Calculated properties

formula; space group; functional; result
orthorhombic Rh2PtAl; Cmmm, orthorhombic; r²SCAN; "Rh-site Vzz 4.28 ×10²¹ V/m²; (Vxx − Vyy)/Vzz at the Rh site 0.58; Al-site Vzz -0.87 ×10²¹ V/m²; (Vxx − Vyy)/Vzz at the Al site 0.21; magnitude of e²qQ/h at the Al site 3.09 MHz; maximum aluminum nuclear quadrupole resonance (NQR) frequency 0.919 MHz"
Cs6Au5H; C2/m; r²SCAN; H-site Vzz 0.00 ×10²¹ V/m²
K2Mg2Ge2O7; P-31m; r²SCAN; "K-site Vzz -4.68 ×10²¹ V/m²; (Vxx − Vyy)/Vzz at the K site 0.00; magnitude of e²qQ/h at the K site 6.83 MHz; maximum potassium nuclear quadrupole resonance (NQR) frequency 3.41 MHz; Mg-site Vzz 0.09 ×10²¹ V/m²; (Vxx − Vyy)/Vzz at the Mg site 0.00"
tetragonal Na5AuO2Se; P4/mmm, tetragonal; r²SCAN; "O-site Vzz 10.3 ×10²¹ V/m²; (Vxx − Vyy)/Vzz at the O site 0.00; magnitude of e²qQ/h at the O site 6.38 MHz; maximum oxygen nuclear quadrupole resonance (NQR) frequency 1.91 MHz; Se-site Vzz 2.89 ×10²¹ V/m²; (Vxx − Vyy)/Vzz at the Se site 0.00"
orthorhombic Rh2CuSn2; Pmma, orthorhombic; r²SCAN; "Cu-site Vzz 5.00 ×10²¹ V/m²; (Vxx − Vyy)/Vzz at the Cu site 0.00; magnitude of e²qQ/h at the Cu site 26.6 MHz; maximum copper nuclear quadrupole resonance (NQR) frequency 13.3 MHz"
hexagonal V4AlSnC2; P-6m2, hexagonal; r²SCAN; "C-site Vzz 0.09 ×10²¹ V/m²; (Vxx − Vyy)/Vzz at the C site 0.00"
LaZn2Al2; I4/mmm; r²SCAN; "La-site Vzz 4.50 ×10²¹ V/m²; (Vxx − Vyy)/Vzz at the La site 0.00; magnitude of e²qQ/h at the La site 22.4 MHz; maximum lanthanum nuclear quadrupole resonance (NQR) frequency 4.80 MHz; Zn-site Vzz -3.75 ×10²¹ V/m²; (Vxx − Vyy)/Vzz at the Zn site 0.00"
RaPb2O2Te; P21/m; r²SCAN+rVV10; "Ra-site Vzz 10.5 ×10²¹ V/m²; (Vxx − Vyy)/Vzz at the Ra site 0.21; O-site Vzz 6.00 ×10²¹ V/m²; (Vxx − Vyy)/Vzz at the O site 0.77; magnitude of e²qQ/h at the O site 3.71 MHz; maximum oxygen nuclear quadrupole resonance (NQR) frequency 1.02 MHz"
monoclinic La2Ru2Ge2B; C2/m, monoclinic; r²SCAN; "La-site Vzz 2.99 ×10²¹ V/m²; (Vxx − Vyy)/Vzz at the La site 0.66; magnitude of e²qQ/h at the La site 14.9 MHz; maximum lanthanum nuclear quadrupole resonance (NQR) frequency 3.04 MHz; Ru-site Vzz 2.44 ×10²¹ V/m²; (Vxx − Vyy)/Vzz at the Ru site 0.52"
orthorhombic ZnN6O14; Fdd2, orthorhombic; r²SCAN+rVV10; "Zn-site Vzz -2.19 ×10²¹ V/m²; (Vxx − Vyy)/Vzz at the Zn site 0.53; magnitude of e²qQ/h at the Zn site 6.45 MHz; maximum zinc nuclear quadrupole resonance (NQR) frequency 1.84 MHz"
C7H8O9PbS; P-1; r²SCAN+rVV10; "Pb-site Vzz -17.1 ×10²¹ V/m²; (Vxx − Vyy)/Vzz at the Pb site 0.80; S-site Vzz 1.39 ×10²¹ V/m²; (Vxx − Vyy)/Vzz at the S site 0.93; magnitude of e²qQ/h at the S site 2.33 MHz; maximum sulfur nuclear quadrupole resonance (NQR) frequency 1.32 MHz"
monoclinic CsCdAsSe3; P2_1/c, monoclinic; r²SCAN+rVV10; "As-site Vzz -17.4 ×10²¹ V/m²; (Vxx − Vyy)/Vzz at the As site 0.43; magnitude of e²qQ/h at the As site 131 MHz; maximum arsenic nuclear quadrupole resonance (NQR) frequency 67.3 MHz"
monoclinic lanthanum tantalate; P2/c, monoclinic; r²SCAN; "La-site Vzz -6.49 ×10²¹ V/m²; (Vxx − Vyy)/Vzz at the La site 0.12; magnitude of e²qQ/h at the La site 32.3 MHz; maximum lanthanum nuclear quadrupole resonance (NQR) frequency 6.92 MHz; Ta-site Vzz -26.2 ×10²¹ V/m²; (Vxx − Vyy)/Vzz at the Ta site 0.27"
tetragonal PdPt2Cu; P4/mmm, tetragonal; r²SCAN; "Pd-site Vzz 1.04 ×10²¹ V/m²; (Vxx − Vyy)/Vzz at the Pd site 0.00; magnitude of e²qQ/h at the Pd site 16.6 MHz; maximum palladium nuclear quadrupole resonance (NQR) frequency 4.97 MHz; Cu-site Vzz -0.67 ×10²¹ V/m²; (Vxx − Vyy)/Vzz at the Cu site 0.00"
Ti6NbPd5; Immm; r²SCAN; "Nb-site Vzz -1.58 ×10²¹ V/m²; (Vxx − Vyy)/Vzz at the Nb site 0.38; magnitude of e²qQ/h at the Nb site 12.2 MHz; maximum niobium nuclear quadrupole resonance (NQR) frequency 2.01 MHz"
orthorhombic Sr2Pd2Sn; Fdd2, orthorhombic; r²SCAN; "Sr-site Vzz -5.55 ×10²¹ V/m²; (Vxx − Vyy)/Vzz at the Sr site 0.55; magnitude of e²qQ/h at the Sr site 41.0 MHz; maximum strontium nuclear quadrupole resonance (NQR) frequency 6.66 MHz; Pd-site Vzz -11.7 ×10²¹ V/m²; (Vxx − Vyy)/Vzz at the Pd site 0.74"